Calculated properties

r²SCAN run on Ca₂MgNi₉ (R3̄m) finished: energy above hull = 56 meV/atom, cohesive energy = 4.04 eV/atom, states at Fermi level = 0.71 per eV per atom, unenhanced Sommerfeld coefficient = 20.0 mJ/(mol K²), density = 6.39 g/cm³
PBEsol+DMFT run on orthorhombic gadolinium nickelate (GdNiO3), (100) face, 10.9 Å thick layer finished: electronic heat capacity coefficient γ = 25.275 mJ/(mol K²)
r²SCAN run on Ca2PtAu3Sn4 (P-4m2) finished: energy above hull = 86 meV/atom, cohesive energy = 3.86 eV/atom, states at Fermi level = 0.42 per eV per atom, unenhanced Sommerfeld coefficient = 10.0 mJ/(mol K²), density = 9.34 g/cm³, formation energy with spin-orbit coupling = -0.548 eV/atom
r²SCAN run on Nb₂W₆Mo₃ (C2/m) finished: energy above hull = 35 meV/atom, cohesive energy = 7.09 eV/atom, states at Fermi level = 0.45 per eV per atom, unenhanced Sommerfeld coefficient = 11.6 mJ/(mol K²), density = 14.74 g/cm³, formation energy with spin-orbit coupling = -0.029 eV/atom
r²SCAN run on Ca₂YBiO₆ (R3) finished: vibrational entropy (50 K) = 12 J/(mol K), vibrational entropy (100 K) = 49 J/(mol K), vibrational entropy (200 K) = 137 J/(mol K), vibrational entropy (298 K) = 211 J/(mol K), vibrational entropy (600 K) = 367 J/(mol K), vibrational entropy (1000 K) = 490 J/(mol K)
r²SCAN run on YNiBi (P63mc) finished: energy above hull = 99 meV/atom, cohesive energy = 4.34 eV/atom, states at Fermi level = 0.08 per eV per atom, unenhanced Sommerfeld coefficient = 0.60 mJ/(mol K²), density = 9.06 g/cm³, formation energy with spin-orbit coupling = -0.620 eV/atom
r²SCAN run on Zr₆NiSe₂ (P6̄2m) finished: energy above hull = 14 meV/atom, cohesive energy = 5.68 eV/atom, states at Fermi level = 0.49 per eV per atom, unenhanced Sommerfeld coefficient = 10.53 mJ/(mol K²), density = 7.25 g/cm³
r²SCAN run on Mn₅B₃ (I4/mcm) finished: isochoric heat capacity (50 K) = 9.6 J/(mol K), isochoric heat capacity (100 K) = 51.2 J/(mol K), isochoric heat capacity (200 K) = 118.4 J/(mol K), isochoric heat capacity (298 K) = 152.0 J/(mol K), isochoric heat capacity (600 K) = 184.8 J/(mol K), isochoric heat capacity (1000 K) = 194.4 J/(mol K)
r²SCAN run on Ti₂FeCoIr₂In₂ (P4̄m2) finished: energy above hull = 113 meV/atom, cohesive energy = 5.16 eV/atom, states at Fermi level = 0.45 per eV per atom, unenhanced Sommerfeld coefficient = 8.56 mJ/(mol K²), density = 11.25 g/cm³, formation energy with spin-orbit coupling = -0.433 eV/atom
r²SCAN run on V6RhAs (Pm-3) finished: energy above hull = 61 meV/atom, cohesive energy = 4.93 eV/atom, states at Fermi level = 1.27 per eV per atom, unenhanced Sommerfeld coefficient = 23.84 mJ/(mol K²), density = 7.55 g/cm³
r²SCAN run on SrMn₂Ge₂ (I4/mmm) finished: energy above hull = 0.0 meV/atom, cohesive energy = 3.72 eV/atom, states at Fermi level = 0.18 per eV per atom, unenhanced Sommerfeld coefficient = 2.15 mJ/(mol K²), density = 5.62 g/cm³
r²SCAN run on distrontium germanide (Sr2Ge) (Fm3̄m) finished: isochoric heat capacity (50 K) = 38.7 J/(mol K), isochoric heat capacity (100 K) = 62.1 J/(mol K), isochoric heat capacity (200 K) = 71.4 J/(mol K), isochoric heat capacity (298 K) = 73.2 J/(mol K), isochoric heat capacity (600 K) = 74.4 J/(mol K), isochoric heat capacity (1000 K) = 74.7 J/(mol K)